- Fe2Al3Ga (space group Fd-3m): HISS volume of the conventional unit cell 1245 Å³, number of atoms in the cell 96
- Mg2RhAl (space group P63/mmc): r²SCAN volume of the conventional unit cell 139.5 Å³, number of atoms in the cell 8, volume per atom 17.44 Å³
- Cs4SnTeS3 (space group R3m): PET-OMAD-S (machine-learned potential) volume of the conventional unit cell (hexagonal axes) 1077 Å³, number of atoms in the cell 27
- CaAu8Al2 (space group C2/m): r²SCAN volume of the conventional unit cell 405.5 Å³, number of formula units Z 2
- Sr2TaO4 (space group I4/mmm): r2SCAN+rVV10 volume of the conventional unit cell 202.0 Å³, number of formula units Z 2, volume per atom 14.43 Å³
- MgCu2S2Se (space group P3m1): GGA-PBEsol volume of the conventional unit cell 118.2 Å³, number of formula units Z 1
- Au4SnSiBi4 (space group Pm): HISS volume of the conventional unit cell 261.9 Å³, number of atoms in the cell 10
- HoVO4 (space group I41/amd): r2SCAN+D3 volume of the conventional unit cell 311.8 Å³, number of formula units Z 4